When Co8Cu [I4/mmm, tetragonal] is calculated with r2SCAN + spin-orbit coupling, the spin magnetisation is 1.76 T. We ran PBEsol on ordered Sn0.125Si0.875 [R3m, rhombohedral] and found that its lattice constant a is 3.930 Å, its lattice constant c is 38.72 Å, its density is 3.033 g/cm³ and its mean distance to the nearest neighbour is 2.372 Å. When a neutral Ca self-interstitial in ordered CaMg0.5Zn1.5 [R-3m, rhombohedral] (24-atom cell) is calculated with HSE06, the density of states within about 0.4 eV of the Fermi level is 0.416 states/eV per atom. When SrVO3 [I4/mcm, tetragonal] is calculated with r2SCAN+U, the nearest neighbours (V–O) is 1.85 Å and the nearest neighbours (Sr–O) is 2.70 Å.